1. Rb2TeCl2F4 (space group I4/mmm): HSE calculated least direct gap 3.93 eV, calculated band gap with spin-orbit coupling 3.81 eV, calculated least direct gap with spin-orbit coupling 3.81 eV